{"compound": "RbNaLi₆Si₂O₈", "space_group": "C2/m", "method": "r²SCAN", "atomic volume [Å³/atom]": 10.6}
{"compound": "Ni(NH₃)₂C₂O₄", "space_group": "C2/m", "method": "r2SCAN+rVV10", "atomic volume [Å³/atom]": 9.0}
{"compound": "In2Si2O7", "space_group": "C2/m", "system": "Sn on In's site, in the growth that favours it most", "method": "r2SCAN with HSE06 band edges", "remark": "further charges may be stable", "formation energy at the VBM for charge state +1 [eV]": -2.94, "formation energy at the VBM for charge state -1 [eV]": 5.52}
{"compound": "teepleite (Na₂[B(OH)₄]Cl)", "method": "r²SCAN", "phonon cut-off frequency ν_max [cm⁻¹]": 3707, "frequency of the highest longitudinal optical (LO) mode at the Γ point [cm⁻¹]": 3707, "arithmetic mean of the phonon frequencies [cm⁻¹]": 844, "Debye temperature from the mean phonon frequency [K]": 1618, "widest phononic band gap [cm⁻¹]": 2303, "zero-point energy (ZPE) [meV/atom]": 156.9}
{"compound": "Ag2MgTiSe4", "space_group": "I-4", "method": "r²SCAN", "ordinary refractive index": 2.754, "refractive index n_c (E ∥ c)": 2.664}
{"compound": "BiTeO₄", "space_group": "C2/c", "method": "r²SCAN", "formation energy per atom [eV per atom]": -1.09}
{"compound": "CoAg₄Cu₃", "space_group": "P3m1", "method": "PBEsol+DMFT", "largest long-lived d-shell local moment in the paramagnetic state [μB]": 1.642, "largest instantaneous d-shell magnetic moment [μB]": 1.853}
{"compound": "Y₃Mg₃RhPt₂", "space_group": "P6̄2m", "method": "r²SCAN", "yttrium electric field gradient (V_zz) [×10²¹ V/m²]": 2.67, "η_Q(Y)": 0.01, "magnesium electric field gradient (V_zz) [×10²¹ V/m²]": -0.67, "η_Q(Mg)": 0.81, "magnitude of e²qQ/h at the Mg site [MHz]": 3.22, "frequency of the uppermost Mg NQR line [MHz]": 0.879}
{"compound": "Ba2RhN", "space_group": "P4/mmm", "method": "r2SCAN+rVV10", "average volume of barium atoms by Bader partitioning [Å3]": 36.1, "average volume of rhodium atoms by Bader partitioning [Å3]": 33.7, "average volume of nitrogen atoms by Bader partitioning [Å3]": 12.8}
{"compound": "Cd₂OSe", "space_group": "Cmc2₁", "method": "r²SCAN", "arithmetic mean of the phonon frequencies [cm⁻¹]": 177, "Debye temperature from the mean phonon frequency [K]": 340, "widest phononic band gap [cm⁻¹]": 88, "zero-point energy (ZPE) [meV/atom]": 32.9, "specific heat at constant volume at 298 K [J/g·K]": 0.286}
{"compound": "PdPt4Se8", "space_group": "R-3m", "method": "r²SCAN", "average volume of palladium atoms by Bader partitioning [Å3]": 18.6, "average volume of platinum atoms by Bader partitioning [Å3]": 17.9, "average volume of selenium atoms by Bader partitioning [Å3]": 25.3}
{"compound": "PtS", "space_group": "P4₂/m", "system": "Cu interstitial", "method": "r2SCAN with HSE06 band edges", "(+/0) thermodynamic transition level above the valence band edge [eV]": 1.21, "(+/0) thermodynamic transition level below the conduction band edge [eV]": 0.04}
{"compound": "AgSn4(PO4)6", "space_group": "P-1", "method": "r²SCAN", "effective electron mass at 16° to the a direction [m₀]": 3.5, "effective mass m_n* for electrons 16° away from [011̄] [m₀]": 5.2, "effective mass m_n* for electrons 20° away from [11̄1̄] [m₀]": 16}
{"compound": "BaAuGa₂", "space_group": "Cmcm", "method": "r²SCAN", "N(E_F) [per eV per atom]": 0.40}
{"compound": "ErMoO₄F", "space_group": "P2₁/c", "system": "Mo on the Er site", "method": "r2SCAN with HSE06 band edges", "remark": "further charges may be stable", "number of unpaired non-4f electrons (q = +3)": 0.00, "number of unpaired non-4f electrons (q = +2)": 1, "number of unpaired non-4f electrons (q = +1)": 2, "number of unpaired non-4f electrons (q = 0)": 3, "number of unpaired non-4f electrons (q = -1)": 2}
{"compound": "non-crystalline Zn–Ga–O (22.7 at.% Zn, 21.8 at.% Ga and 55.5 at.% O)", "method": "r2SCAN+rVV10", "remark": "a learned potential made the glass", "constant-volume specific heat (harmonic approximation, 100 K) [J/g·K]": 0.224, "constant-volume specific heat (harmonic approximation, 150 K) [J/g·K]": 0.321, "constant-volume specific heat (harmonic approximation, 200 K) [J/g·K]": 0.396, "constant-volume specific heat (harmonic approximation, 250 K) [J/g·K]": 0.452, "constant-volume specific heat (harmonic approximation, 300 K) [J/g·K]": 0.493, "constant-volume specific heat (harmonic approximation, 400 K) [J/g·K]": 0.545}
{"compound": "LiScIn4S8", "space_group": "R3m", "method": "r²SCAN", "electron density-of-states effective mass [m₀]": 0.18, "N_c at 300 K [per cm³]": 2e+18, "splitting between the lowest and second-lowest conduction bands [eV]": 0.62, "effective mass of holes [m₀]": 1.8, "hole DOS mass m_dh [m₀]": 2.9, "effective density of states in the valence band at 300 K [per cm³]": 1.2e+20}
{"compound": "NaZnRhF₆", "space_group": "P3̄1c", "method": "r²SCAN", "shortest Rh–F distance [Å]": 1.99, "shortest Zn–F distance [Å]": 2.04, "shortest Na–F distance [Å]": 2.30}
{"compound": "InGa₃Sc₂N₆", "space_group": "R3", "method": "PET-OMat-S (machine-learned potential)", "formation energy per atom [eV per atom]": -0.75}
{"compound": "FrSc(SeO₄)₂", "space_group": "P3̄", "system": "native O interstitial", "method": "r2SCAN with HSE06 band edges", "(2+/+) thermodynamic transition level above the valence band edge [eV]": 0.48, "(2+/+) thermodynamic transition level below the conduction band edge [eV]": 5.73, "(+/0) thermodynamic transition level above the valence band edge [eV]": 1.25, "(+/0) thermodynamic transition level below the conduction band edge [eV]": 4.96, "(0/2-) thermodynamic transition level above the valence band edge [eV]": 4.18, "(0/2-) thermodynamic transition level below the conduction band edge [eV]": 2.04}
{"compound": "P3̄m1 MgBr₂ (0001)/Imma MgB₇ (001) interface", "method": "r2SCAN+rVV10 with HSE06 band edges", "valence-band edge of the film above that of the substrate [eV]": -2.94, "conduction-band edge of the film above that of the substrate [eV]": 0.367}
{"compound": "Sr₂ZnS₃", "space_group": "Pnma", "method": "r2SCAN + SOC", "VB spin splitting [meV]": 0.00, "spin-splitting coefficient α_VB [eV Å]": 0.00, "conduction band spin-splitting energy [meV]": 0.00, "conduction-band spin-splitting coefficient α [eV Å]": 0.00}
{"compound": "RuRh₅", "space_group": "P4/mmm", "method": "r²SCAN", "ε″ (interband, 0.5 eV)": 182, "ε″ (interband, 0.75 eV)": 95, "ε″ (interband, 1 eV)": 66, "ε″ (interband, 1.25 eV)": 57, "ε″ (interband, 1.5 eV)": 51, "ε″ (interband, 2 eV)": 33}
{"compound": "AlO(OH)", "space_group": "Pmn21", "system": "at 300 K", "method": "r²SCAN", "median free path of the heat carriers [nm]": 25, "median group velocity of heat-carrying phonons [km s⁻¹]": 5.5, "κ-weighted median phonon relaxation time [ps]": 4.5}